formula & symmetry & case & functional & result & lab value \\
\hline
GeSnS3Te & P3m1 & -1.5% biaxial strain in the (0001) plane, other dimensions held & HSE06+D3(BJ) & electronic density of states near the Fermi level (within about 0.2 eV) 0.220 states/eV per atom; energy difference ΔE with respect to the unstrained lattice 4.397 meV atom⁻¹; direction-averaged in-plane stress σ_ip (positive for tension) -2.212 GPa & - \\
MnFeCoNi & R3m & +4.5% biaxial strain in the (0001) plane, other dimensions held & r²SCAN & electronic density of states near the Fermi level (within about 0.2 eV) 0.711 states/eV per atom; average v_F 3.155 10⁵ m/s; spin polarization P close to the Fermi level -55.75 %; maximum spin magnetic moment on a single atom 3.362 μ_B & - \\
PtPdNi4 & F-43m & - & PBEsol+SOC & electronic density of states near the Fermi level (within about 0.2 eV) 1.718 states/eV per atom; maximum spin magnetic moment on a single atom 0.628 μ_B; maximum absolute site-resolved orbital moment m_orb 0.144 μ_B & - \\
BaCdIn3 & I-4m2 & -2% uniaxial strain along [100] & HISS & electronic density of states near the Fermi level (within about 0.2 eV) 0.232 states/eV per atom; energy difference ΔE with respect to the unstrained lattice 2.642 meV atom⁻¹; stress along the uniaxial loading direction (positive for tension) -1.429 GPa & - \\
YScAl4 & F-43m & - & HSE & electronic density of states near the Fermi level (within about 0.2 eV) 0.477 states/eV per atom; modulus of rigidity (Hill average) 67.83 GPa; polycrystalline Young's modulus (Hill) 161.9 GPa; second-order elastic constant C11 191.0 GPa; second-order elastic constant C12 36.45 GPa; second-order elastic constant C44 62.18 GPa & - \\
Au2CuSbS4 & I-42m & - & r²SCAN & electronic density of states near the Fermi level (within about 0.2 eV) 0.265 states/eV per atom & - \\
CdIr2Sn2 & P-3m1 & +1% biaxial strain in the (0001) plane & HISS & electronic density of states near the Fermi level (within about 0.2 eV) 0.296 states/eV per atom; energy difference ΔE with respect to the unstrained lattice 3.122 meV atom⁻¹; direction-averaged in-plane stress σ_ip (positive for tension) 2.535 GPa & - \\
VPt3 & Pm-3m & +3% biaxial strain in the (001) plane, other dimensions held & r²SCAN & electronic density of states near the Fermi level (within about 0.2 eV) 0.931 states/eV per atom; spin polarization P close to the Fermi level 51.64 %; maximum spin magnetic moment on a single atom 1.710 μ_B; energy difference ΔE with respect to the unstrained lattice 39.88 meV atom⁻¹; direction-averaged in-plane stress σ_ip (positive for tension) 13.43 GPa & unstrained VPt3 (phase not stated): ordered moment 1 μB (for V, 1.7 K, atomically ordered) \\